PBEsol+SOC gives tetragonal Co$_2$AuSn (P4/mmm) ((100) in-plane biaxial strain of +2%) a density of states within about 0.2 eV of the Fermi level of 0.873 states/eV per atom, a largest spin moment on one atom of 0.674 μB and a largest orbital moment on one atom, in size of 0.033 μB. HSE06 hybrid DFT predicts that B2 IrAl (under biaxial strain of +1.5% in the (111) plane, other dimensions fixed) has a density of states within about 0.2 eV of the Fermi level of 0.164 states/eV per atom, an energy relative to the unstrained cell of 11.24 meV/atom and a mean in-plane stress, positive in tension of 8.369 GPa. rVV10 predicts that MgNiPd2 (P4/mmm) (remark: doubtful) has a density of states within about 0.2 eV of the Fermi level of 0.802 states/eV per atom and a mean Fermi velocity of 3.107 10⁵ m/s. OFR2 predicts that hexagonal Nb$_4$AuC$_2$S (P$\bar{6}$m2) has a density of states within about 0.2 eV of the Fermi level of 0.379 states/eV per atom. DFT (PBEsol) gives hexagonal LaZnGe (P6$_3$/mmc) (in the CaZnGe lattice) a density of states within about 0.2 eV of the Fermi level of 0.859 states/eV per atom, a shear modulus (Hill average) of 54.45 GPa, a Young's modulus (Hill average) of 137.8 GPa, an elastic constant C11 of 199.4 GPa, an elastic constant C12 of 46.93 GPa and an elastic constant C13 of 81.01 GPa. HSEsol predicts that rhombohedral SrPtGe$_2$ (R$\bar{3}$m) has a density of states within about 0.2 eV of the Fermi level of 0.246 states/eV per atom and a mean Fermi velocity of 8.840 10⁵ m/s. LAK predicts that tetragonal V$_2$B (I4/mcm) (under an applied pressure of 5 GPa) has a density of states within about 0.2 eV of the Fermi level of 0.534 states/eV per atom. WC predicts that tetragonal CaMgAu$_2$Sn (I$\bar{4}$m2) has a density of states within about 0.2 eV of the Fermi level of 0.537 states/eV per atom. r2SCAN meta-GGA predicts that 1T-niobium(IV) telluride (P$\bar{3}$m1) ([11$\bar{2}$0] axis strained uniaxially by -1.6%) has a density of states within about 0.2 eV of the Fermi level of 0.615 states/eV per atom and a mean Fermi velocity of 4.679 10⁵ m/s. HSE06 hybrid DFT gives the (101) tetragonal Ag$_3$Cu$_2$ surface (P4/mmm) (slab thickness = 11.1 Å) a density of states within about 0.2 eV of the Fermi level of 0.236 states/eV per atom. r2SCAN-L gives La2Pt2Ag (Cmmm) a density of states within about 0.2 eV of the Fermi level of 0.669 states/eV per atom. r2SCAN+rVV10 gives CrIr (Cmmm) a density of states within about 0.2 eV of the Fermi level of 0.917 states/eV per atom and a mean Fermi velocity of 2.972 10⁵ m/s. HISS predicts that NiRuCu3 (Imm2) has a density of states within about 0.2 eV of the Fermi level of 0.451 states/eV per atom. DFT-LDA predicts that Zr3Mo (Cmmm) (on the lattice of Ta3Mo) has a density of states within about 0.2 eV of the Fermi level of 1.056 states/eV per atom. PBEsol+SOC gives CuSn2 (C2/m) a density of states within about 0.2 eV of the Fermi level of 0.368 states/eV per atom. HLE17 predicts that tetragonal HfTiNbIn (P4mm) has a density of states within about 0.2 eV of the Fermi level of 1.034 states/eV per atom and a mean Fermi velocity of 3.087 10⁵ m/s.